1. cadmium tetraphosphide in No. 14, n-type carriers: HSE06 + spin-orbit coupling Seebeck coefficient at 600 K (doping 1e+18 per cm³) -582 μV/K, Seebeck coefficient at 600 K (doping 1e+19 per cm³) -386 μV/K, Seebeck coefficient at 600 K (doping 1e+20 per cm³) -201 μV/K, Seebeck coefficient at 600 K (doping 1e+21 per cm³) -67 μV/K
2. BaSe2F10 in C2/c, electrons: HSE06 + spin-orbit coupling Seebeck coefficient at 600 K (doping 1e+18 per cm³) -744 μV/K, Seebeck coefficient at 600 K (doping 1e+19 per cm³) -545 μV/K, Seebeck coefficient at 600 K (doping 1e+20 per cm³) -348 μV/K, Seebeck coefficient at 600 K (doping 1e+21 per cm³) -154 μV/K
3. BaGe2S5 in Fd-3m, electrons: r2SCAN + spin-orbit coupling Seebeck coefficient at 600 K (doping 1e+18 per cm³) -679 μV/K, Seebeck coefficient at 600 K (doping 1e+19 per cm³) -481 μV/K, Seebeck coefficient at 600 K (doping 1e+20 per cm³) -283 μV/K, Seebeck coefficient at 600 K (doping 1e+21 per cm³) -98 μV/K
4. ordered Bi$_{2}$Te$_{1.5}$Se$_{1.5}$ in No. 8, n-type carriers: HSE06 + spin-orbit coupling Seebeck coefficient at 600 K (doping 1e+18 per cm³) -58 μV/K, Seebeck coefficient at 600 K (doping 1e+19 per cm³) -188 μV/K, Seebeck coefficient at 600 K (doping 1e+20 per cm³) -91 μV/K
5. MgMo$_{3}$S$_{4}$ in No. 2, n-type carriers: r2SCAN + spin-orbit coupling (remark: The undoped crystal's own electrons and holes change the coefficient by 10 μV/K or more up to 10¹⁸ per cm³ at 900 K, and the second set's often at heavier doping and lower temperature too. Those values hang on the gap, and on giving electrons and holes the same relaxation time. r2SCAN usually makes a gap too narrow. HSE06 gives these bands a gap of 1.89 eV) Seebeck coefficient at 600 K (doping 1e+18 per cm³) -704 μV/K, Seebeck coefficient at 600 K (doping 1e+19 per cm³) -506 μV/K, Seebeck coefficient at 600 K (doping 1e+20 per cm³) -309 μV/K, Seebeck coefficient at 600 K (doping 1e+21 per cm³) -122 μV/K
6. NaZnZr$_{2}$F$_{11}$ in No. 12, n-type carriers: r2SCAN + spin-orbit coupling (remark: The electrons are so heavy that they may hop rather than move in bands, which the calculation assumes) Seebeck coefficient at 600 K (doping 1e+18 per cm³) -800 μV/K, Seebeck coefficient at 600 K (doping 1e+19 per cm³) -602 μV/K, Seebeck coefficient at 600 K (doping 1e+20 per cm³) -403 μV/K, Seebeck coefficient at 600 K (doping 1e+21 per cm³) -197 μV/K
7. type-II clathrate germanium, free holes: HSE Seebeck coefficient at 600 K (doping 1e+18 per cm³) 679 μV/K, Seebeck coefficient at 600 K (doping 1e+19 per cm³) 482 μV/K, Seebeck coefficient at 600 K (doping 1e+20 per cm³) 290 μV/K, Seebeck coefficient at 600 K (doping 1e+21 per cm³) 131 μV/K
8. C20H12FeN8Pt in P-1, electrons: HSE06 + spin-orbit coupling (remark: The electrons are so heavy that they may hop rather than move in bands, which the calculation assumes) Seebeck coefficient at 600 K (doping 1e+18 per cm³) -736 μV/K, Seebeck coefficient at 600 K (doping 1e+19 per cm³) -537 μV/K, Seebeck coefficient at 600 K (doping 1e+20 per cm³) -337 μV/K, Seebeck coefficient at 600 K (doping 1e+21 per cm³) -121 μV/K